DFT results

Formula & Space group & Theory & Result \\
\hline
Pt$_{6}$Ge$_{3}$Si & Amm2 & PET-OMat-S (machine-learned potential) & unit cell volume (20 atoms) 324.9 Å³ \\
zinc-blende SiGe & F-43m & PBE & volume of the unit cell 177.0 Å³; number of formula units Z 4; volume per atom 22.13 Å³ \\
MgLu$_{2}$RhO$_{6}$ & R$\bar{3}$ & PBEsol & unit cell volume (hexagonal axes, Z = 3) 342.1 Å³ \\
SrLaZnRuO$_{6}$ & Pc & r2SCAN & unit cell volume (Z = 2) 247.8 Å³ \\